DFT results

trigonal PtWS₂Te₂ (P3m1, trigonal); rev-vdW-DF2; conventional cell volume 132.3 Å³; number of formula units Z 1
rhombohedral MnV₂O₇ (R3̄, rhombohedral); r²SCAN+U; conventional cell volume (hexagonal axes) 454.8 Å³; number of formula units Z 3
rhombohedral Ti₃Co₄Zn (R3̄m, rhombohedral); MACE-MPA-0 (machine-learned potential); cell volume (hexagonal axes, Z = 3) 306.2 Å³; volume per atom 12.76 Å³
monoclinic Bi₂AsS₂ (C2/m, monoclinic); r²SCAN; unit cell volume (20 atoms) 531.5 Å³
Al2Te4Se (I4/m); r²SCAN; unit cell volume (14 atoms) 442.4 Å³
DyHoNBr3 (C2/m); r²SCAN+rVV10; unit cell volume (24 atoms) 602.6 Å³
MgAl4As4Se (R3m); r²SCAN; unit cell volume (hexagonal axes) 704.8 Å³; number of atoms in the cell 30
monoclinic NbTi₃O₈ (P2/m, monoclinic); GFN1-xTB (tight binding); unit cell volume (Z = 1) 113.7 Å³